DFT results

r2SCAN+rVV10 run on Fd-3m La2Sn2O7(100) on P63mc GaN(11-20) finished: minimum atom–atom distance between film and substrate = 1.87 Å
r2SCAN+rVV10 run on Au(111) on an AuI(001) substrate finished: minimum atom–atom distance between film and substrate = 3.10 Å, interfacial dipole energy = 0.754 eV
r2SCAN+rVV10 run on P6/mmm ScB2(11-20) on Pnma MoO3(100) finished: minimum atom–atom distance between film and substrate = 1.41 Å, interfacial dipole energy = -2.82 eV
r2SCAN+rVV10 run on Hf(0001) on a Bi2Te3(0001) substrate finished: minimum atom–atom distance between film and substrate = 2.78 Å
r2SCAN+rVV10 run on Co2MnSi(111) on a cubic C(111) substrate finished: minimum atom–atom distance between film and substrate = 1.86 Å
r2SCAN+rVV10 run on Hf(0001) on a BAs(111)A substrate, fit 3 finished: minimum atom–atom distance between film and substrate = 2.30 Å, interfacial dipole energy = -0.150 eV
r2SCAN+rVV10 run on VIr3(110) on a cubic CdSe(110) substrate finished: minimum atom–atom distance between film and substrate = 2.45 Å, interfacial dipole energy = 0.18 eV
r2SCAN+rVV10 run on Pt(111) on an YAlO3(100) substrate finished: minimum atom–atom distance between film and substrate = 2.07 Å, interfacial dipole energy = 1.37 eV
r2SCAN+rVV10 run on OsSi(100) on an AlAsO4(01-12) substrate finished: minimum atom–atom distance between film and substrate = 1.66 Å
r2SCAN+rVV10 run on Ti5Si3(10-10) on a NbAs(001) substrate finished: minimum atom–atom distance between film and substrate = 2.60 Å
r2SCAN+rVV10 run on YSb(100) on a B6P(10-11) substrate finished: minimum atom–atom distance between film and substrate = 2.40 Å, interfacial dipole energy = -1.04 eV
r2SCAN+rVV10 run on ScSb(100) on a SiC2N4(100) substrate finished: minimum atom–atom distance between film and substrate = 2.00 Å, interfacial dipole energy = -1.28 eV